crystal; symmetry; method; per-atom electron population of the occupied Ni(3d) states; centroid of the occupied Ni 3d PDOS (EF = 0) [eV]
monoclinic NiCaSr3; P2_1/m, monoclinic; r²SCAN; 9.1; -1.64